First-principles data

[r2SCAN] Mn₆GaSnC₂ (space group P4/mmm, #123): unit cell volume (10 atoms) = 133.5 Å³, volume per atom = 13.35 Å³
[r2SCAN] FePd₂Au₃ (space group P1̄, #2): unit cell volume (Z = 2) = 190.6 Å³
[PBEsol] TiO₂ (space group P4₂/nmc, #137): unit cell volume (6 atoms) = 58.01 Å³, volume per atom = 9.668 Å³
[EAM (force field)] Fe₃Co₅Pt (space group Imm2, #44): unit cell volume = 206.1 Å³, number of atoms in the cell = 18, volume per atom = 11.45 Å³
[HSE12] La₂YO₃ (space group C2/m, #12): unit cell volume = 189.1 Å³, number of atoms in the cell = 12
[r2SCAN+U] CrF₃ (space group R3̄c, #167): unit cell volume (hexagonal axes) = 278.6 Å³, number of formula units Z = 6, volume per atom = 11.61 Å³
[r2SCAN] TbHg3 (space group Pm-3m): unit cell volume = 95.40 Å³, number of atoms in the cell = 4
[r2SCAN+rVV10] Fr2CuI5 (space group Fmmm): unit cell volume (Z = 4) = 1485 Å³
[revPBE] L12 TiZn3 (space group Pm-3m): unit cell volume = 61.38 Å³, number of atoms in the cell = 4
[r2SCAN+rVV10] SnNb₂O₅ (space group P1̄, #2): unit cell volume = 1123 Å³, number of atoms in the cell = 80, volume per atom = 14.04 Å³
[r2SCAN] Pt7Sb3 (space group I4/mmm): unit cell volume = 366.2 Å³, number of formula units Z = 2
[r2SCAN] cubic EuHfO₃: unit cell volume = 69.55 Å³, number of formula units Z = 1, volume per atom = 13.91 Å³